{"compound": "orthorhombic SnAg2SiTe4", "space_group": "Fmm2", "method": "r2SCAN+SOC", "remark": "The undoped crystal's own electrons and holes change the coefficient by 10 μV/K or more up to 10¹⁸ per cm³ at 600 K and up to 10¹⁹ at 900 K, and the second set's often at heavier doping and lower temperature too. Those values, of which some even have their sign reversed, hang on the gap, and on giving electrons and holes the same relaxation time. r2SCAN usually makes a gap too narrow. HSE06 gives these bands a gap of 0.70 eV", "300 K thermoelectric power (TEP) without doping [uV/K]": -167, "600 K thermoelectric power (TEP) without doping [uV/K]": -68, "900 K thermoelectric power (TEP) without doping [uV/K]": -64}
{"compound": "Bi2Cu2O2SeS", "space_group": "P4mm", "method": "r2SCAN+SOC", "remark": "The undoped crystal's own electrons and holes change the coefficient by 10 μV/K or more up to 10¹⁸ per cm³ at 300 K, up to 10¹⁹ at 600 K and up to 10²⁰ at 900 K, and the second set's often at heavier doping and lower temperature too. Those values, of which some even have their sign reversed, hang on the gap, and on giving electrons and holes the same relaxation time. r2SCAN usually makes a gap too narrow. HSE06 gives these bands a gap of 0.82 eV", "300 K thermoelectric power (TEP) without doping [uV/K]": -249, "600 K thermoelectric power (TEP) without doping [uV/K]": -161, "900 K thermoelectric power (TEP) without doping [uV/K]": -143}
{"compound": "orthorhombic SnSr2", "space_group": "Pnma", "method": "HSE06+SOC", "intrinsic S_cc(300 K) [uV/K]": -532, "intrinsic S_cc(600 K) [uV/K]": -416, "intrinsic S_cc(900 K) [uV/K]": -385}
{"compound": "monoclinic Y2Cl3", "space_group": "C2/m", "method": "HSE06+SOC", "intrinsic thermopower along the most conductive direction at 600 K [uV/K]": -784, "intrinsic thermopower along the most conductive direction at 900 K [uV/K]": -536}
{"compound": "3R-RhAgO2", "method": "r2SCAN+SOC", "remark": "The undoped crystal's own electrons and holes change the coefficient by 10 μV/K or more up to 10¹⁸ per cm³ at 600 K and up to 10¹⁹ at 900 K, and the second set's often at heavier doping and lower temperature too. Those values, of which some even have their sign reversed, hang on the gap, and on giving electrons and holes the same relaxation time. r2SCAN usually makes a gap too narrow. HSE06 gives these bands a gap of 2.12 eV", "intrinsic a-axis thermopower at 600 K [uV/K]": -474, "intrinsic a-axis thermopower at 900 K [uV/K]": -353, "intrinsic S_cc(600 K) [uV/K]": -524, "intrinsic S_cc(900 K) [uV/K]": -357}
{"compound": "half-Heusler IrHfSb", "method": "HSE06+SOC", "900 K thermoelectric power (TEP) without doping [uV/K]": -73}
{"compound": "orthorhombic BiAg5Se4", "space_group": "Immm", "method": "r2SCAN+SOC", "remark": "The undoped crystal's own electrons and holes change the coefficient by 10 μV/K or more up to 10¹⁹ per cm³ at 300 K, up to 10²⁰ at 600 K and up to 10²⁰ at 900 K, and the second set's often at heavier doping and lower temperature too. Those values, of which some even have their sign reversed, hang on the gap, and on giving electrons and holes the same relaxation time. r2SCAN usually makes a gap too narrow. HSE06 gives these bands a gap of 0.43 eV", "intrinsic a-axis thermopower at 300 K [uV/K]": 20, "intrinsic a-axis thermopower at 600 K [uV/K]": 13, "intrinsic a-axis thermopower at 900 K [uV/K]": -1, "intrinsic S_bb(300 K) [uV/K]": -118, "intrinsic S_bb(600 K) [uV/K]": -50, "intrinsic S_bb(900 K) [uV/K]": -52}
{"compound": "orthorhombic CoPS", "space_group": "Pbca", "method": "r2SCAN+SOC", "remark": "The undoped crystal's own electrons and holes change the coefficient by 10 μV/K or more up to 10¹⁸ per cm³ at 900 K, and the second set's often at heavier doping and lower temperature too. Those values hang on the gap, and on giving electrons and holes the same relaxation time. r2SCAN usually makes a gap too narrow. HSE06 gives these bands a gap of 1.88 eV", "intrinsic a-axis thermopower at 600 K [uV/K]": 394, "intrinsic a-axis thermopower at 900 K [uV/K]": 125, "intrinsic S_bb(600 K) [uV/K]": 529, "intrinsic S_bb(900 K) [uV/K]": 348, "intrinsic S_cc(600 K) [uV/K]": 153, "intrinsic S_cc(900 K) [uV/K]": -41}
{"compound": "monoclinic Al2GaAs3", "space_group": "Cc", "method": "HSE06+SOC", "intrinsic thermopower along the most conductive direction at 900 K [uV/K]": -266, "intrinsic S at T = 900 K along the principal axis with the second-largest σ [uV/K]": -244, "Seebeck coefficient S of the undoped material at 900 K along the principal axis of lowest conductivity [uV/K]": -247}
{"compound": "orthorhombic Ta3N5", "space_group": "Cmcm", "method": "r2SCAN+SOC", "900 K thermoelectric power (TEP) without doping [uV/K]": -172}
{"compound": "orthorhombic AgLaBaTe2S", "space_group": "Cmcm", "method": "r2SCAN+SOC", "600 K thermoelectric power (TEP) without doping [uV/K]": -120, "900 K thermoelectric power (TEP) without doping [uV/K]": -113}
{"compound": "tetragonal AlCd2AgTe4", "space_group": "I-42m", "method": "r2SCAN+SOC", "900 K thermoelectric power (TEP) without doping [uV/K]": -479}
{"compound": "monoclinic PbSe3", "space_group": "P21/m", "method": "HSE06+SOC", "Seebeck coefficient S of the undoped material at 300 K along the principal axis of lowest conductivity [uV/K]": -128, "Seebeck coefficient S of the undoped material at 600 K along the principal axis of lowest conductivity [uV/K]": -109, "Seebeck coefficient S of the undoped material at 900 K along the principal axis of lowest conductivity [uV/K]": -108}
{"compound": "triclinic TlC3H2Se", "space_group": "P-1", "method": "r2SCAN+SOC", "900 K thermoelectric power (TEP) without doping [uV/K]": -90}
{"compound": "monoclinic Ge3TeSe2", "space_group": "P21/m", "method": "r2SCAN+SOC", "remark": "The undoped crystal's own electrons and holes change the coefficient by 10 μV/K or more up to 10¹⁸ per cm³ at 300 K, up to 10¹⁹ at 600 K and up to 10²⁰ at 900 K, and the second set's often at heavier doping and lower temperature too. Those values, of which some even have their sign reversed, hang on the gap, and on giving electrons and holes the same relaxation time. r2SCAN usually makes a gap too narrow. HSE06 gives these bands a gap of 0.42 eV", "Seebeck coefficient S of the undoped material at 300 K along the principal axis of lowest conductivity [uV/K]": -521, "Seebeck coefficient S of the undoped material at 600 K along the principal axis of lowest conductivity [uV/K]": -343, "Seebeck coefficient S of the undoped material at 900 K along the principal axis of lowest conductivity [uV/K]": -328}
{"compound": "Ag3SbSe2S2", "space_group": "C2", "method": "HSE06+SOC", "intrinsic thermopower along the most conductive direction at 600 K [uV/K]": -272, "intrinsic thermopower along the most conductive direction at 900 K [uV/K]": -270, "intrinsic S at T = 600 K along the principal axis with the second-largest σ [uV/K]": -446, "intrinsic S at T = 900 K along the principal axis with the second-largest σ [uV/K]": -297, "Seebeck coefficient S of the undoped material at 600 K along the principal axis of lowest conductivity [uV/K]": -743, "Seebeck coefficient S of the undoped material at 900 K along the principal axis of lowest conductivity [uV/K]": -504}
{"compound": "tetragonal BeLiP", "space_group": "P4/nmm", "method": "r2SCAN+SOC", "900 K thermoelectric power (TEP) without doping [uV/K]": -19}
{"compound": "I-Cu2WS4", "space_group": "I-42m", "method": "r2SCAN+SOC", "900 K thermoelectric power (TEP) without doping [uV/K]": 408}
{"compound": "Cd2Si2As3P", "space_group": "C2", "method": "r2SCAN+SOC", "900 K thermoelectric power (TEP) without doping [uV/K]": -294}
{"compound": "trigonal Hf2Se3S", "space_group": "P-3m1", "method": "HSE06+SOC", "600 K thermoelectric power (TEP) without doping [uV/K]": 173, "900 K thermoelectric power (TEP) without doping [uV/K]": 88}
{"compound": "chalcopyrite CuGaTe2", "space_group": "I-42d", "method": "r2SCAN+SOC", "remark": "The undoped crystal's own electrons and holes change the coefficient by 10 μV/K or more up to 10¹⁹ per cm³ at 900 K, and the second set's often at heavier doping and lower temperature too. Those values hang on the gap, and on giving electrons and holes the same relaxation time. r2SCAN usually makes a gap too narrow. HSE06 gives these bands a gap of 1.18 eV", "600 K thermoelectric power (TEP) without doping [uV/K]": -258, "900 K thermoelectric power (TEP) without doping [uV/K]": -152}
{"compound": "CaLaON", "space_group": "P4/mmm", "method": "r2SCAN+SOC", "remark": "The undoped crystal's own electrons and holes change the coefficient by 10 μV/K or more up to 10¹⁹ per cm³ at 600 K and up to 10²⁰ at 900 K, and the second set's often at heavier doping and lower temperature too. Those values, of which some even have their sign reversed, hang on the gap, and on giving electrons and holes the same relaxation time. r2SCAN usually makes a gap too narrow. HSE06 gives these bands a gap of 0.90 eV", "300 K thermoelectric power (TEP) without doping [uV/K]": -133, "600 K thermoelectric power (TEP) without doping [uV/K]": -89, "900 K thermoelectric power (TEP) without doping [uV/K]": -74}
{"compound": "triclinic C20H12FeN8Pd", "space_group": "P-1", "method": "r2SCAN+SOC", "900 K thermoelectric power (TEP) without doping [uV/K]": 746}
{"compound": "tetragonal In2AgPSe2", "space_group": "I-4m2", "method": "HSE06+SOC", "600 K thermoelectric power (TEP) without doping [uV/K]": -516, "900 K thermoelectric power (TEP) without doping [uV/K]": -341}
{"compound": "orthorhombic AuTe2I", "space_group": "Pmma", "method": "r2SCAN+SOC", "remark": "The undoped crystal's own electrons and holes change the coefficient by 10 μV/K or more up to 10²⁰ per cm³ at 300 K, up to 10²⁰ at 600 K and up to 10²⁰ at 900 K, and the second set's often at heavier doping and lower temperature too. Those values hang on the overlap, and on giving electrons and holes the same relaxation time. r2SCAN can close a real gap. HSE06 gives these bands no gap", "300 K thermoelectric power (TEP) without doping [uV/K]": 1, "600 K thermoelectric power (TEP) without doping [uV/K]": 6, "900 K thermoelectric power (TEP) without doping [uV/K]": 10}
{"compound": "orthorhombic BaAsF", "space_group": "Cmcm", "method": "r2SCAN+SOC", "remark": "The undoped crystal's own electrons and holes change the coefficient by 10 μV/K or more up to 10²⁰ per cm³ at 300 K, up to 10²¹ at 600 K and up to 10²¹ at 900 K, and the second set's often at heavier doping and lower temperature too. Those values, of which some even have their sign reversed, hang on the overlap, and on giving electrons and holes the same relaxation time. r2SCAN can close a real gap. HSE06 gives these bands no gap", "intrinsic a-axis thermopower at 300 K [uV/K]": -2, "intrinsic a-axis thermopower at 600 K [uV/K]": -5, "intrinsic a-axis thermopower at 900 K [uV/K]": -9, "intrinsic S_bb(300 K) [uV/K]": 1, "intrinsic S_bb(600 K) [uV/K]": 8, "intrinsic S_bb(900 K) [uV/K]": 10}
{"compound": "cubic Co2ZnSe4", "space_group": "Fd-3m", "method": "r2SCAN+SOC", "remark": "The undoped crystal's own electrons and holes change the coefficient by 10 μV/K or more up to 10¹⁸ per cm³ at 300 K, up to 10²⁰ at 600 K and up to 10²⁰ at 900 K, and the second set's often at heavier doping and lower temperature too. Those values, of which some even have their sign reversed, hang on the gap, and on giving electrons and holes the same relaxation time. r2SCAN usually makes a gap too narrow. HSE06 gives these bands a gap of 0.91 eV", "300 K thermoelectric power (TEP) without doping [uV/K]": -272, "600 K thermoelectric power (TEP) without doping [uV/K]": -159, "900 K thermoelectric power (TEP) without doping [uV/K]": -124}
{"compound": "ZrTi2Ni4As4", "space_group": "Pm", "method": "r2SCAN+SOC", "remark": "The undoped crystal's own electrons and holes change the coefficient by 10 μV/K or more up to 10²¹ per cm³ at 300 K, up to 10²¹ at 600 K and up to 10²¹ at 900 K, and the second set's often at heavier doping and lower temperature too. Those values, of which some even have their sign reversed, hang on the overlap, and on giving electrons and holes the same relaxation time. r2SCAN can close a real gap. HSE06 gives these bands no gap", "intrinsic thermopower along the most conductive direction at 300 K [uV/K]": 33, "intrinsic thermopower along the most conductive direction at 600 K [uV/K]": 46, "intrinsic thermopower along the most conductive direction at 900 K [uV/K]": 46, "intrinsic S at T = 300 K along the principal axis with the second-largest σ [uV/K]": -38, "intrinsic S at T = 600 K along the principal axis with the second-largest σ [uV/K]": -57, "intrinsic S at T = 900 K along the principal axis with the second-largest σ [uV/K]": -61}
{"compound": "tetragonal Al2BaSi2", "space_group": "I4/mmm", "method": "r2SCAN+SOC", "remark": "The undoped crystal's own electrons and holes change the coefficient by 10 μV/K or more up to 10²¹ per cm³ at 300 K, up to 10²¹ at 600 K and up to 10²¹ at 900 K, and the second set's often at heavier doping and lower temperature too. Those values hang on the overlap, and on giving electrons and holes the same relaxation time. r2SCAN can close a real gap. HSE06 gives these bands no gap", "300 K thermoelectric power (TEP) without doping [uV/K]": 2, "600 K thermoelectric power (TEP) without doping [uV/K]": 2, "900 K thermoelectric power (TEP) without doping [uV/K]": 3}
{"compound": "tetragonal Bi2O2Se", "space_group": "I4/mmm", "method": "r2SCAN+SOC", "remark": "The undoped crystal's own electrons and holes change the coefficient by 10 μV/K or more up to 10¹⁸ per cm³ at 600 K and up to 10¹⁹ at 900 K, and the second set's often at heavier doping and lower temperature too. Those values, of which some even have their sign reversed, hang on the gap, and on giving electrons and holes the same relaxation time. r2SCAN usually makes a gap too narrow. HSE06 gives these bands a gap of 0.82 eV", "600 K thermoelectric power (TEP) without doping [uV/K]": -234, "900 K thermoelectric power (TEP) without doping [uV/K]": -165}
{"compound": "monoclinic Ga2Se5", "space_group": "C2/m", "method": "r2SCAN+SOC", "intrinsic thermopower along the most conductive direction at 900 K [uV/K]": -443, "intrinsic S at T = 900 K along the principal axis with the second-largest σ [uV/K]": -370, "Seebeck coefficient S of the undoped material at 900 K along the principal axis of lowest conductivity [uV/K]": -91}
{"compound": "tetragonal Pt4Zr3Sb4", "space_group": "I-42m", "method": "HSE06+SOC", "intrinsic a-axis thermopower at 600 K [uV/K]": 168, "intrinsic a-axis thermopower at 900 K [uV/K]": 91, "intrinsic S_cc(600 K) [uV/K]": -183, "intrinsic S_cc(900 K) [uV/K]": -190}